DFT results

We ran rev-vdW-DF2 on NaNbO2 [P63/mmc] and found that its total magnetic moment is 0.00 μB per formula unit.
When CsCl-type RhGa is calculated with r2SCAN meta-GGA, the net moment is 0.00 μB/formula unit.
We ran r²SCAN+rVV10 on YMgIn [P-62m] and found that its magnetic moment is 0.00 μB per formula unit.
When cobalt phosphorus trisulfide (CoPS3) [C2/m] is calculated with PBE+D3 (remark: in its own antiferromagnetic order), the magnetic moment per formula unit is 0.00 μB.